DFT results

Compound & Symmetry & Method & Result \\
\hline
AgAuPS$_{3}$ & C2 & r2SCAN+D4 & volume of the unit cell (Z = 4) 518.4 Å³ \\
Ti$_{5}$Ge$_{3}$ (titanium germanide) & P6$_{3}$/mcm & PBEsol & volume of the unit cell 250.6 Å³; number of atoms in the cell 16 \\
Ag$_{2}$SnAs$_{2}$ (silver tin arsenide) & P$\bar{3}$m1 & PBEsol & volume of the unit cell (Z = 1) 105.1 Å³ \\
SrPd2As2 & P4/mmm & PBE & volume of the unit cell 103.5 Å³; number of atoms in the cell 5; volume per atom 20.70 Å³ \\
TiTaRu$_{2}$Si$_{4}$ (titanium tantalum ruthenium silicide) & P2/m & PBE & volume of the unit cell (Z = 1) 116.1 Å³ \\
AgIn$_{5}$ intermetallic & P4/mmm & r2SCAN+rVV10 & volume of the unit cell (6 atoms) 142.8 Å³ \\
Na2TiTeO6 & R-3 & PBEsol & volume of the unit cell (hexagonal axes, Z = 3) 331.5 Å³ \\
Pb$_{3}$Po$_{4}$Sr & Pm$\bar{3}$m & HSE06 & volume of the unit cell 300.1 Å³; number of formula units Z 1 \\